DFT results

compound	space group	theory	result
MgMnIr2	P4/mmm	r2SCAN meta-GGA	energy above the hull (EAH) 42 meV/atom; crystal binding energy relative to isolated atoms 5.19 eV per atom; density of states at the Fermi level 0.42 per eV per atom; unrenormalized Sommerfeld coefficient γ_0 3.96 mJ/(mol K²); mass per unit volume 13.66 g/cm3; heat of formation with spin-orbit effects included -0.378 eV per atom
La3RhIr	C2/m	r2SCAN meta-GGA	energy above the hull (EAH) 21 meV/atom; crystal binding energy relative to isolated atoms 5.59 eV per atom; density of states at the Fermi level 0.62 per eV per atom; unrenormalized Sommerfeld coefficient γ_0 7.30 mJ/(mol K²); mass per unit volume 7.88 g/cm3; heat of formation with spin-orbit effects included -0.694 eV per atom
CuNb2Te4	Pm	r2SCAN meta-GGA	energy above the hull (EAH) 33 meV/atom; crystal binding energy relative to isolated atoms 4.14 eV per atom; density of states at the Fermi level 0.44 per eV per atom; unrenormalized Sommerfeld coefficient γ_0 7.28 mJ/(mol K²); mass per unit volume 7.23 g/cm3; heat of formation with spin-orbit effects included -0.441 eV per atom
Co2Pt	Pnma	r2SCAN meta-GGA	energy above the hull (EAH) 40 meV/atom; crystal binding energy relative to isolated atoms 5.13 eV per atom; density of states at the Fermi level 0.74 per eV per atom; unrenormalized Sommerfeld coefficient γ_0 5.25 mJ/(mol K²); mass per unit volume 13.82 g/cm3; heat of formation with spin-orbit effects included -0.077 eV per atom
Zr4GaP	P4/mcc	r2SCAN meta-GGA	energy above the hull (EAH) 26 meV/atom; crystal binding energy relative to isolated atoms 5.70 eV per atom; density of states at the Fermi level 0.54 per eV per atom; unrenormalized Sommerfeld coefficient γ_0 7.62 mJ/(mol K²); mass per unit volume 6.66 g/cm3
Cu7Ag	R-3m	r2SCAN meta-GGA	energy above the hull (EAH) 73 meV/atom; crystal binding energy relative to isolated atoms 3.69 eV per atom; density of states at the Fermi level 0.28 per eV per atom; unrenormalized Sommerfeld coefficient γ_0 5.28 mJ/(mol K²); mass per unit volume 9.33 g/cm3
CaLa2Mg	P4/mmm	r2SCAN meta-GGA	energy above the hull (EAH) 46 meV/atom; crystal binding energy relative to isolated atoms 2.94 eV per atom; density of states at the Fermi level 0.96 per eV per atom; unrenormalized Sommerfeld coefficient γ_0 9.08 mJ/(mol K²); mass per unit volume 3.93 g/cm3
Y3Ag2In3	P-62m	r2SCAN meta-GGA	energy above the hull (EAH) 45 meV/atom; crystal binding energy relative to isolated atoms 3.66 eV per atom; density of states at the Fermi level 0.55 per eV per atom; unrenormalized Sommerfeld coefficient γ_0 10.32 mJ/(mol K²); mass per unit volume 6.98 g/cm3
AgBiSnSe4	Imma	r²SCAN+rVV10	energy above the hull (EAH) 39 meV/atom; crystal binding energy relative to isolated atoms 3.20 eV per atom; density of states at the Fermi level 0.04 per eV per atom; unrenormalized Sommerfeld coefficient γ_0 0.70 mJ/(mol K²); mass per unit volume 6.45 g/cm3; heat of formation with spin-orbit effects included -0.295 eV per atom
Ni4Al3Si	R3	r2SCAN meta-GGA	energy above the hull (EAH) 0.0 meV/atom; crystal binding energy relative to isolated atoms 4.89 eV per atom; density of states at the Fermi level 0.24 per eV per atom; unrenormalized Sommerfeld coefficient γ_0 4.56 mJ/(mol K²); mass per unit volume 6.10 g/cm3
Cr3Mn	P4/mmm	r2SCAN meta-GGA	energy above the hull (EAH) 23 meV/atom; crystal binding energy relative to isolated atoms 3.40 eV per atom; density of states at the Fermi level 0.47 per eV per atom; unrenormalized Sommerfeld coefficient γ_0 4.48 mJ/(mol K²); mass per unit volume 6.49 g/cm3
CsK2CeBr8	P2/m	r²SCAN+rVV10	energy above the hull (EAH) 29 meV/atom; crystal binding energy relative to isolated atoms 3.34 eV per atom; density of states at the Fermi level 0.14 per eV per atom; unrenormalized Sommerfeld coefficient γ_0 4.0 mJ/(mol K²); mass per unit volume 4.02 g/cm3
Tl3Co2Br8	P-1	r²SCAN+U+rVV10	energy above the hull (EAH) 98 meV/atom; density of states at the Fermi level 0.39 per eV per atom; unrenormalized Sommerfeld coefficient γ_0 11.8 mJ/(mol K²); mass per unit volume 5.44 g/cm3; heat of formation with spin-orbit effects included -0.640 eV per atom
RhAl4	C2/c	r2SCAN meta-GGA	energy above the hull (EAH) 68 meV/atom; crystal binding energy relative to isolated atoms 4.46 eV per atom; density of states at the Fermi level 0.22 per eV per atom; unrenormalized Sommerfeld coefficient γ_0 2.65 mJ/(mol K²); mass per unit volume 4.39 g/cm3
Y6Bi3As2Te	C2/m	r²SCAN+rVV10	energy above the hull (EAH) 35 meV/atom; crystal binding energy relative to isolated atoms 4.97 eV per atom; density of states at the Fermi level 0.20 per eV per atom; unrenormalized Sommerfeld coefficient γ_0 5.6 mJ/(mol K²); mass per unit volume 7.00 g/cm3; heat of formation with spin-orbit effects included -1.431 eV per atom
Sr2MgZn2	C2/c	r2SCAN meta-GGA	energy above the hull (EAH) 9 meV/atom; crystal binding energy relative to isolated atoms 1.83 eV per atom; density of states at the Fermi level 0.80 per eV per atom; unrenormalized Sommerfeld coefficient γ_0 9.45 mJ/(mol K²); mass per unit volume 3.78 g/cm3
Rb2Cu2AuBr6	C2/m	r²SCAN+rVV10	energy above the hull (EAH) 86 meV/atom; crystal binding energy relative to isolated atoms 2.94 eV per atom; density of states at the Fermi level 0.22 per eV per atom; unrenormalized Sommerfeld coefficient γ_0 5.6 mJ/(mol K²); mass per unit volume 4.90 g/cm3; heat of formation with spin-orbit effects included -0.881 eV per atom
La12Ga5Al	Immm	r2SCAN meta-GGA	energy above the hull (EAH) 51 meV/atom; crystal binding energy relative to isolated atoms 4.03 eV per atom; density of states at the Fermi level 0.89 per eV per atom; unrenormalized Sommerfeld coefficient γ_0 37.6 mJ/(mol K²); mass per unit volume 5.92 g/cm3
Ag3MnF8	R-3	r²SCAN+U	energy above the hull (EAH) 0.0 meV/atom; density of states at the Fermi level 0.41 per eV per atom; unrenormalized Sommerfeld coefficient γ_0 11.5 mJ/(mol K²); mass per unit volume 5.45 g/cm3
SrPd3Si2	P6/mmm	r2SCAN meta-GGA	energy above the hull (EAH) 55 meV/atom; crystal binding energy relative to isolated atoms 4.63 eV per atom; density of states at the Fermi level 0.50 per eV per atom; unrenormalized Sommerfeld coefficient γ_0 7.02 mJ/(mol K²); mass per unit volume 7.21 g/cm3
Ti5Co4In	P4/mmm	r2SCAN meta-GGA	energy above the hull (EAH) 28 meV/atom; crystal binding energy relative to isolated atoms 4.82 eV per atom; density of states at the Fermi level 0.56 per eV per atom; unrenormalized Sommerfeld coefficient γ_0 13.3 mJ/(mol K²); mass per unit volume 6.75 g/cm3
YScCSe	P63mc	r2SCAN meta-GGA	energy above the hull (EAH) 36 meV/atom; crystal binding energy relative to isolated atoms 5.93 eV per atom; density of states at the Fermi level 0.014 per eV per atom; unrenormalized Sommerfeld coefficient γ_0 0.12 mJ/(mol K²); mass per unit volume 5.09 g/cm3
Fe6RhPd12	R-3	r2SCAN meta-GGA	energy above the hull (EAH) 66 meV/atom; crystal binding energy relative to isolated atoms 4.45 eV per atom; density of states at the Fermi level 0.65 per eV per atom; unrenormalized Sommerfeld coefficient γ_0 29.3 mJ/(mol K²); mass per unit volume 10.56 g/cm3
SrScPt2Ga	I-4m2	r2SCAN meta-GGA	energy above the hull (EAH) 38 meV/atom; crystal binding energy relative to isolated atoms 5.05 eV per atom; density of states at the Fermi level 0.56 per eV per atom; unrenormalized Sommerfeld coefficient γ_0 6.65 mJ/(mol K²); mass per unit volume 9.26 g/cm3; heat of formation with spin-orbit effects included -1.028 eV per atom